Simulation summary

[DFT (r2SCAN)] orthorhombic Al5Cu5Sr2 (Amm2) (remark: metallic, and in good metals electrons carry most of the heat): ratio of bulk modulus to shear modulus = 1.75, longitudinal wave velocity = 5.27 km/s, shear sound velocity = 3.00 km/s, mean acoustic wave velocity = 3.34 km/s, Debye temperature = 378 K, minimum lattice contribution to the thermal conductivity = 0.91 W m⁻¹ K⁻¹
[DFT (r2SCAN)] monoclinic Au11PtSr (C2/m): Sr-site Vzz = -1.74 ×10²¹ V/m², (Vxx − Vyy)/Vzz at the Sr site = 0.84, unsigned quadrupole coupling constant (QCC) of Sr = 12.8 MHz, Sr NQR frequency ν_NQR (highest line) = 2.01 MHz
[PET-OMat-S (machine-learned potential)] orthorhombic CdBe2S2Se (Cmc21): mean atomic volume = 18.5 Å3/atom
[r2SCAN+rVV10 with HSE06 band edges] orthorhombic PbO, native oxygen interstitial (O_i), in the growth that favours it most: E_form at the VBM (q = +2) = 0.00 eV, E_form at the VBM (q = +1) = 0.82 eV, E_form at the VBM (q = 0) = 1.29 eV, E_form at the VBM (q = -2) = 4.83 eV